r2SCAN run on hexagonal platinum rhodium oxide (PtRhO2) in P63/mmc, (10-12) face, slab: large finished: H2O adsorption energy using the regularized-restored SCAN (r²SCAN) functional = -1.06 eV, NH3 adsorption energy using the regularized-restored SCAN (r²SCAN) functional = -1.67 eV, ΔEad(H2O) − ΔEad(NH3) from DFT with r²SCAN = 0.61 eV